Simulation summary

hafnium vanadium oxide (HfV$_2$O$_6$) (space group Pbcn, #60), double counting: following, bands: pbesol, kelvin: 600 | PBEsol+DMFT at 600 K | magnetic-ion character at the poorer band edge in DMFT, set to 0 if gapless or if a wide band determines the gap: 85 %
tetragonal In(101) deposited on rhombohedral MgTiO$_3$(0001) | r²SCAN+rVV10 (remark: this method failed a lab check: work of separation) | interfacial work of separation: 0.614 J m-2
zinc manganese gallium selenide (ZnMnGa$_4$Se$_8$) (space group P$\bar{4}$, #81) | r²SCAN+rVV10 | root-mean-square displacement of Zn along one axis at 0 K: 0.049 Å | root-mean-square displacement of Mn along one axis at 0 K: 0.050 Å | root-mean-square displacement of Ga along one axis at 0 K: 0.044 Å | root-mean-square displacement of Se along one axis at 0 K: 0.043 Å
Cd4Sn2STe5 (space group P3m1) | optB88-vdW | density of states within about 0.4 eV of the Fermi energy: 0.192 states/eV per atom